DFT results

Within DFT-r2SCAN, Co₃B(100) surface [Pnma] (Co-terminated, with B beneath) is found to have a magnetization integrated within the sphere around each topmost Co atom of 1.89 Bohr magnetons. Ba₃Pd₄Al₄ [Immm] was studied in DFT-r2SCAN, where its Fermi-level density of states equals 0.34 per eV per atom. Within r2SCAN+DMFT at 600 K with a fixed double counting, LaFe₂Si₂ [I4/mmm] (double counting: fixed, bands: r2scan, kelvin: 600) is found to have a magnetic-ion share of the DMFT DOS at the gap edge where that share is smaller (0 if gapless or if a wide band sets the gap) of 0.00 %. Within r2SCAN shifted to the HSE06 gap, CuPuSnS₃ [P2₁/m] is found to have a calculated optical absorption onset relative to E_g of 0.11 eV, a threshold energy for direct absorption of 10 per micrometer of 2.15 eV, a direct contribution to the absorption coefficient at 589 nm of 8.2 per μm and a η_max of an ideal 0.5 μm thick solar cell (direct transitions only) of 25.4 %. Within DFT-r2SCAN, a random solid solution of Ni₀.₇₅Zn₀.₂₅Pt [P4/mmm] is found to have an average sphere-integrated spin moment magnitude per Ni atom of 1.01 Bohr magnetons and an average sphere-integrated spin moment magnitude per Pt atom of 0.27 Bohr magnetons. Within optPBE-vdW, MgCaGe₂P₄ [I-4] is found to have a V/N of 23.7 Å3/atom. Li₂Mg(SeO₃)₂ [P-3] was studied in r2SCAN+rVV10, where its E_above_hull equals 30 meV/atom, its cohesive energy per atom equals 4.25 eV per atom and its density ρ equals 3.49 g/cm³. Within r2SCAN+rVV10 with HSE06 band edges, a hydrogen interstitial defect (Hᵢ) in ordered MgTe₀.₅Se₀.₅ [I-42d] is found to have a (+/-) defect level above the top of the valence band of 1.51 eV and a (+/-) defect level below the bottom of the conduction band of 1.76 eV. a Ca₂Si(100)/TiO₂(100) [P4₂/mnm] stack was studied in r2SCAN+rVV10 with HSE06 band edges, where its VBO (Ca₂Si − TiO₂) equals 3.39 eV and its CBO (Ca₂Si − TiO₂) equals 0.693 eV. Within DFT-r2SCAN, CaAu10Sn [Pmmm] is found to have a σ_abs/V for a small spherical nanoparticle in water at λ = 400–700 nm of 24 μm²/μm³ and a σ_abs/V for a small spherical nanoparticle in water at λ = 700–1350 nm of 4.1 μm²/μm³. Cu₂Zn₃S₄ [P6₃/mmc] was studied in r2SCAN+rVV10, where its ΔH_f equals -0.55 eV per atom. Sr(VO)₂(AsO₄)₂ [P2₁2₁2₁] was studied in r2SCAN+U, where its average atomic basin volume of strontium from Bader analysis equals 18.4 Å3, its average atomic basin volume of vanadium from Bader analysis equals 7.0 Å3, its average atomic basin volume of arsenic from Bader analysis equals 7.6 Å3 and its average atomic basin volume of oxygen from Bader analysis equals 14.8 Å3.